Calculations on ordered In0.75Al0.25As0.875Sb0.125 (P3m1, trigonal) with PET-OMat-S (machine-learned potential) yield an arithmetic mean of the Voigt and Reuss shear moduli of 24.68 GPa, a VRH-averaged elastic modulus E of 63.35 GPa, a C11 of 81.60 GPa, a C12 of 34.82 GPa, a C13 of 26.75 GPa and a C33 of 98.89 GPa.
With GGA-PBEsol, we obtain for ordered In0.8Al0.2Sb (I-4m2, tetragonal) an arithmetic mean of the Voigt and Reuss shear moduli of 21.81 GPa, a VRH-averaged elastic modulus E of 56.20 GPa, a C11 of 77.83 GPa, a C12 of 21.40 GPa, a C13 of 34.43 GPa and a C33 of 62.50 GPa.
With GGA-PBEsol, we obtain for Li4NpO5 (I4/m, tetragonal) an arithmetic mean of the Voigt and Reuss shear moduli of 57.56 GPa, a VRH-averaged elastic modulus E of 141.9 GPa, a C11 of 146.3 GPa, a C12 of 46.15 GPa, a C13 of 55.56 GPa and a C33 of 201.8 GPa.
Calculations on GaAlAsSb (Pmc21) with r²SCAN yield an arithmetic mean of the Voigt and Reuss shear moduli of 38.05 GPa, a VRH-averaged elastic modulus E of 94.90 GPa, a Poisson's ratio from the Hill-averaged bulk and shear moduli of 0.247, an empirically estimated Vickers hardness of 5.745 GPa and an isotropic aggregate VP of 4.910 km/s.
Calculations on ordered Hg0.5Cd0.5S0.5Te0.5 (R3m, rhombohedral) with Stillinger-Weber (force field) yield an arithmetic mean of the Voigt and Reuss shear moduli of 20.70 GPa, a VRH-averaged elastic modulus E of 54.72 GPa, a C11 of 79.94 GPa, a C12 of 38.38 GPa, a C13 of 34.39 GPa and a C33 of 85.67 GPa.
Calculations on AgCu5 (P-3m1) with EAM (force field) yield an arithmetic mean of the Voigt and Reuss shear moduli of 25.13 GPa, a VRH-averaged elastic modulus E of 70.32 GPa, a C11 of 149.0 GPa, a C12 of 91.83 GPa, a C13 of 88.70 GPa and a C33 of 225.3 GPa.
With GGA-PBEsol, we obtain for Ca2CdS3 (Immm) an arithmetic mean of the Voigt and Reuss shear moduli of 15.89 GPa, a VRH-averaged elastic modulus E of 43.49 GPa, a Poisson's ratio from the Hill-averaged bulk and shear moduli of 0.368, an isotropic aggregate VP of 4.660 km/s and a shear sound speed (polycrystalline) of 2.127 km/s.
Calculations on Ba2PbBr3I3 (P-62m) with PET-OMat-S+D3(BJ) (machine-learned potential) yield an arithmetic mean of the Voigt and Reuss shear moduli of 14.95 GPa, a VRH-averaged elastic modulus E of 38.63 GPa, a C11 of 50.39 GPa, a C12 of 21.90 GPa, a C13 of 23.05 GPa and a C33 of 42.04 GPa.
With PET-OMat-S (machine-learned potential), we obtain for GdAg2In (Pm-3m) an arithmetic mean of the Voigt and Reuss shear moduli of 14.84 GPa, a VRH-averaged elastic modulus E of 41.37 GPa, a highest Gamma-point phonon wavenumber of the calculated cell of 124.6 1/cm, an energy difference ΔE with respect to the Fm-3m ordered configuration of 124.2 meV/atom, a Poisson's ratio from the Hill-averaged bulk and shear moduli of 0.394 and an isotropic aggregate VP of 3.084 km/s.
With Stillinger-Weber (force field), we obtain for Cd4ZnSe2Te3 (R3m) an arithmetic mean of the Voigt and Reuss shear moduli of 23.40 GPa, a VRH-averaged elastic modulus E of 60.60 GPa, a C11 of 81.52 GPa, a C12 of 34.05 GPa, a C13 of 31.00 GPa and a C33 of 88.05 GPa.
With MACE-MPA-0 (machine-learned potential), we obtain for ordered Sr0.75Ca0.25S (Pm-3m, cubic) an arithmetic mean of the Voigt and Reuss shear moduli of 34.53 GPa, a VRH-averaged elastic modulus E of 84.61 GPa, a C11 of 112.2 GPa, a C12 of 20.83 GPa, a C44 of 28.60 GPa and a highest Gamma-point phonon wavenumber of the calculated cell of 211.9 1/cm.
With SevenNet-0+D3(BJ) (machine-learned potential), we obtain for Cs3Rb2AuSb2 (R-3m, rhombohedral) an arithmetic mean of the Voigt and Reuss shear moduli of 3.84 GPa, a VRH-averaged elastic modulus E of 10.51 GPa, a C11 of 22.61 GPa, a C12 of 11.12 GPa, a C13 of 5.86 GPa and a C33 of 27.58 GPa.
Calculations on Pt2PdAu3 (P-3m1) with EAM (force field) yield an arithmetic mean of the Voigt and Reuss shear moduli of 36.23 GPa, a VRH-averaged elastic modulus E of 102.2 GPa, a C11 of 269.7 GPa, a C12 of 176.4 GPa, a C13 of 150.4 GPa and a C33 of 223.7 GPa.
Calculations on Mg2GeO4 (I-42m, tetragonal) with GGA-PBEsol yield an arithmetic mean of the Voigt and Reuss shear moduli of 28.24 GPa, a VRH-averaged elastic modulus E of 75.93 GPa, a C11 of 118.6 GPa, a C12 of 73.20 GPa and a C13 of 71.80 GPa. Experiment gives Mg2GeO4 (spinel, Fd-3m) a shear modulus of 110 GPa (single crystal, 298 K).
With PET-OMat-S (machine-learned potential), we obtain for Sr2Ir3Rh (R-3m, rhombohedral) an arithmetic mean of the Voigt and Reuss shear moduli of 43.17 GPa, a VRH-averaged elastic modulus E of 116.9 GPa, a C11 of 189.8 GPa, a C12 of 120.0 GPa, a C13 of 96.74 GPa and a C33 of 194.6 GPa.
With MACE-MPA-0 (machine-learned potential), we obtain for Zr2Ni3Cu3 (R32, rhombohedral) an arithmetic mean of the Voigt and Reuss shear moduli of 32.08 GPa, a VRH-averaged elastic modulus E of 89.70 GPa, a C11 of 188.5 GPa, a C12 of 116.3 GPa, a C13 of 126.4 GPa and a C33 of 210.5 GPa.
With MACE-MPA-0 (machine-learned potential), we obtain for Ba2IrCuO6 (I4/m, tetragonal) an arithmetic mean of the Voigt and Reuss shear moduli of 28.15 GPa, a VRH-averaged elastic modulus E of 75.48 GPa, a C11 of 187.4 GPa, a C12 of 66.61 GPa, a C13 of 70.23 GPa and a C33 of 63.97 GPa.
Calculations on SnGe14Si (P3m1) with PET-OMat-S (machine-learned potential) yield an arithmetic mean of the Voigt and Reuss shear moduli of 39.58 GPa, a VRH-averaged elastic modulus E of 95.50 GPa, a C11 of 109.3 GPa, a C12 of 30.75 GPa, a C13 of 20.24 GPa and a C33 of 127.2 GPa.
With GFN1-xTB (tight binding), we obtain for CaPd7 (Fm-3m, cubic) an arithmetic mean of the Voigt and Reuss shear moduli of 37.05 GPa, a VRH-averaged elastic modulus E of 102.1 GPa, a C11 of 167.4 GPa, a C12 of 126.2 GPa, a C44 of 54.88 GPa and a Poisson's ratio from the Hill-averaged bulk and shear moduli of 0.378.
Calculations on Mn2Rh3As (P-3m1, trigonal) with PET-OMat-S (machine-learned potential) yield an arithmetic mean of the Voigt and Reuss shear moduli of 41.99 GPa, a VRH-averaged elastic modulus E of 115.9 GPa, a C11 of 237.6 GPa, a C12 of 136.7 GPa, a C13 of 109.7 GPa and a C33 of 266.2 GPa.
Calculations on Nb2Mn3Pd (P63/mmc, hexagonal) with PET-OMat-S (machine-learned potential) yield an arithmetic mean of the Voigt and Reuss shear moduli of 67.45 GPa, a VRH-averaged elastic modulus E of 180.5 GPa, a C11 of 269.5 GPa, a C12 of 127.6 GPa, a C13 of 148.4 GPa and a C33 of 287.6 GPa.
With PET-OMAD-S (machine-learned potential), we obtain for AgZn4As3 (R-3m) an arithmetic mean of the Voigt and Reuss shear moduli of 14.84 GPa, a VRH-averaged elastic modulus E of 41.41 GPa, a C11 of 98.61 GPa, a C12 of 61.36 GPa, a C13 of 46.05 GPa and a C33 of 92.66 GPa.
Calculations on ordered MgAl0.5Ga0.5AsO (Pc, monoclinic) with MACE-MPA-0 (machine-learned potential) yield an arithmetic mean of the Voigt and Reuss shear moduli of 25.47 GPa, a VRH-averaged elastic modulus E of 68.31 GPa, a highest Gamma-point phonon wavenumber of the calculated cell of 544.2 1/cm, a mixing enthalpy with respect to Pca21 MgGaAsO and Pca21 MgAlAsO of 1.003 meV/atom, a Poisson's ratio from the Hill-averaged bulk and shear moduli of 0.341 and an isotropic aggregate VP of 5.189 km/s.
With LDA, we obtain for CuIn3P2Se2 (P-4m2, tetragonal) an arithmetic mean of the Voigt and Reuss shear moduli of 28.16 GPa, a VRH-averaged elastic modulus E of 74.58 GPa, a C11 of 116.7 GPa, a C12 of 37.94 GPa, a C13 of 58.54 GPa and a C33 of 92.70 GPa.
With PET-MAD-S 1.6+D3(BJ) (machine-learned potential), we obtain for KCuCl2 (I-42d) (remark: doubtful: it relaxed to a cell whose proportions differ from the given one's by over 8%) an arithmetic mean of the Voigt and Reuss shear moduli of 11.15 GPa, a VRH-averaged elastic modulus E of 29.65 GPa, a C11 of 60.85 GPa, a C12 of 32.45 GPa, a C13 of 18.81 GPa and a C33 of 28.29 GPa.
With PET-OMAD-S (machine-learned potential), we obtain for HgAg2SiS4 (I-42m, tetragonal) an arithmetic mean of the Voigt and Reuss shear moduli of 18.82 GPa, a VRH-averaged elastic modulus E of 51.51 GPa, a C11 of 80.71 GPa, a C12 of 56.03 GPa, a C13 of 57.79 GPa and a C33 of 83.26 GPa.
Calculations on Mg2YAs2 (P-3m1, trigonal) with PET-OMAD-S (machine-learned potential) yield an arithmetic mean of the Voigt and Reuss shear moduli of 35.59 GPa, a VRH-averaged elastic modulus E of 90.44 GPa, a C11 of 107.6 GPa, a C12 of 43.17 GPa, a C13 of 47.52 GPa and a C33 of 99.54 GPa.
With MACE-MPA-0 (machine-learned potential), we obtain for Au2InSn (Pmmn, orthorhombic) (starting from the Pmmn structure) an arithmetic mean of the Voigt and Reuss shear moduli of 13.90 GPa, a VRH-averaged elastic modulus E of 39.03 GPa, a Poisson's ratio from the Hill-averaged bulk and shear moduli of 0.404, an isotropic aggregate VP of 2.794 km/s, a shear sound speed (polycrystalline) of 1.121 km/s and a ΘD (elastic) of 131.9 K.
Calculations on Li2Ga2SeS3 (C2) with SevenNet-l3i5+D3(BJ) (machine-learned potential) yield an arithmetic mean of the Voigt and Reuss shear moduli of 18.84 GPa, a VRH-averaged elastic modulus E of 49.74 GPa, a highest Gamma-point phonon wavenumber of the calculated cell of 403.8 1/cm, a mixing enthalpy with respect to I-42d LiGaS2 and I-42d LiGaSe2 of 2.698 meV/atom, a Poisson's ratio from the Hill-averaged bulk and shear moduli of 0.320 and an isotropic aggregate VP of 4.587 km/s.
Calculations on CsKCd2As2 (P4mm) with PET-OMAD-S (machine-learned potential) yield an arithmetic mean of the Voigt and Reuss shear moduli of 14.05 GPa, a VRH-averaged elastic modulus E of 34.55 GPa, a C11 of 54.00 GPa, a C12 of 10.06 GPa, a C13 of 12.76 GPa and a C33 of 24.36 GPa.
With PET-MAD-S 1.6 (machine-learned potential), we obtain for CuAsN2 (P1, triclinic) an arithmetic mean of the Voigt and Reuss shear moduli of 47.72 GPa, a VRH-averaged elastic modulus E of 126.1 GPa, a highest Gamma-point phonon wavenumber of the calculated cell of 981.5 1/cm, an energy difference ΔE with respect to the I-42d ordered configuration of 194.9 meV/atom, a Poisson's ratio from the Hill-averaged bulk and shear moduli of 0.321 and an isotropic aggregate VP of 5.530 km/s.
Calculations on ZrCu3S4 (P-43m, cubic) with MACE-MPA-0 (machine-learned potential) yield an arithmetic mean of the Voigt and Reuss shear moduli of 21.82 GPa, a VRH-averaged elastic modulus E of 53.58 GPa, a C11 of 76.93 GPa, a C12 of 10.76 GPa, a C44 of 16.41 GPa and a Poisson's ratio from the Hill-averaged bulk and shear moduli of 0.228.